Compound	Space group	Functional	Remark	Result
tetragonal ScPt2Cd	I-4m2	r²SCAN+D3(BJ)-ATM+SOC	-	cell volume (Z = 2) 134.6 Å³; volume per atom 16.83 Å³
rhombohedral KAuBr2	R-3m	HSE06	-	volume of the conventional unit cell (hexagonal axes) 552.7 Å³; number of formula units Z 3
NaRaIrH6	F-43m	r²SCAN	-	conventional cell volume (Z = 4) 507.5 Å³
CsTlCl3	Fm-3m	PBE	-	unit cell volume (Z = 8) 1448 Å³; volume per atom 36.21 Å³
monoclinic Mo3O8	P2/c	r²SCAN+U	-	cell volume (66 atoms) 1192 Å³
monoclinic Cd2Ge2P3As	C2	r²SCAN	-	cell volume V 369.9 Å³; number of formula units Z 2; volume per atom 23.12 Å³
orthorhombic Ba3Ca4Ag4	Immm	r²SCAN	-	unit-cell volume 785.0 Å³; number of formula units Z 2
orthorhombic LaZrCu	Cmcm	PBEsol	-	volume of the unit cell 267.5 Å³; number of atoms in the cell 12
trigonal NbSn2S3Se3	P3m1	rev-vdW-DF2	-	unit cell volume 209.3 Å³; number of atoms in the cell 9
Co2PdTe6	P-31m	r²SCAN+rVV10	-	volume of the unit cell 207.9 Å³; number of atoms in the cell 9
Cu3Au-type PdCu3	-	r²SCAN+SOC	-	unit-cell volume 49.51 Å³; number of formula units Z 1; volume per atom 12.38 Å³
tetragonal Fr2MnI2Cl4	I4/mmm	HSE06	doubtful: the cells may differ in a second way, such as a distortion that only some of them made, so their differences needn't come from the stated change	cell volume 667.5 Å³; number of formula units Z 2